Simulation summary

Calculations on Hf₆NO (#148) with PBEsol yield a unit cell volume (hexagonal axes) of 404.6 Å³ and a number of formula units Z of 3.

Calculations on NaZnCo2F8 (Cmmm) with r2SCAN+U yield a unit cell volume (24 atoms) of 283.9 Å³.